Q: What does r²SCAN give for the magnesium cobalt antimonide Mg<sub>2</sub>Co<sub>3</sub>Sb in R-3m?
A: The hull distance is 223 meV/atom, the cohesive energy is 3.35 eV atom⁻¹, the D(E<sub>F</sub>) is 0.42 per eV per atom, the unenhanced Sommerfeld coefficient γ is 5.88 mJ/(mol K²), the density ρ is 6.26 g cm⁻³ and the SOC-corrected formation energy is 0.009 eV atom⁻¹.

Task: estimate the PBEsol+DMFT result for the (001) facet of intermetallic NbNi<sub>2</sub> in I4/mmm (film thickness 11.7 Å).
Answer: Sommerfeld coefficient 5.202 mJ/(mol K²)

Task: estimate the r²SCAN result for Na2Ti3O7 in P21/m.
Answer: vibrational entropy S<sub>vib</sub> at T = 50 K 14 J/(mol K), vibrational entropy S<sub>vib</sub> at T = 100 K 58 J/(mol K), vibrational entropy S<sub>vib</sub> at T = 200 K 155 J/(mol K), vibrational entropy S<sub>vib</sub> at T = 298 K 238 J/(mol K), vibrational entropy S<sub>vib</sub> at T = 600 K 416 J/(mol K) and vibrational entropy S<sub>vib</sub> at T = 1000 K 562 J/(mol K)
In experiments on it, the standard entropy is 233.9 J/(mol K) (monoclinic, 298 K).

Task: estimate the r²SCAN result for the niobium vanadium silicide Nb<sub>4</sub>V<sub>2</sub>Si<sub>5</sub> in Ibam.
Answer: vibrational entropy S<sub>vib</sub> at T = 50 K 9 J/(mol K), vibrational entropy S<sub>vib</sub> at T = 100 K 54 J/(mol K), vibrational entropy S<sub>vib</sub> at T = 200 K 164 J/(mol K), vibrational entropy S<sub>vib</sub> at T = 298 K 252 J/(mol K), vibrational entropy S<sub>vib</sub> at T = 600 K 429 J/(mol K) and vibrational entropy S<sub>vib</sub> at T = 1000 K 566 J/(mol K)

Q: What does PBEsol+DMFT give for Ni<sub>2</sub>SiSe<sub>4</sub> in Fd-3m?
A: The Sommerfeld coefficient is 19.026 mJ/(mol K²).

Task: estimate the PBEsol+DMFT result for the iron cobalt sulfide FeCoS<sub>2</sub> in P-4m2.
Answer: Sommerfeld coefficient 6.264 mJ/(mol K²)

Task: estimate the PET-OMAD-S (machine-learned potential) result for BaCaSe2 in R-3m.
Answer: entropy at 298.15 K 163.52 J/(mol K)

Q: What does PBEsol+DMFT give for Nb<sub>2</sub>CSe<sub>2</sub> in R-3m (-2% biaxial strain parallel to (0001))?
A: The Sommerfeld coefficient is 2.655 mJ/(mol K²).